DFT results

r²SCAN with HSE06 band edges gives Co on Mo's site in Y2Mo4O15 (P21/c) (site 4e at 0.12 0.1 0.16, in the growth that favours it most) a formation energy in the -3 charge state with the Fermi level at the valence band maximum of 14.57 eV.

ensemble Monte Carlo (on r²SCAN's valleys corrected by HSE06, with an input set by hand) predicts that alpha-SnSe (Pnma) (bands: hse06, direction: fastest, kelvin: 300, field: 100, length: 50, screening: 0.074) (remark: with an input chosen by hand, with couplings borrowed from higher states) has an electron mobility parallel to the electric field (Monte Carlo) of 87 cm²/Vs.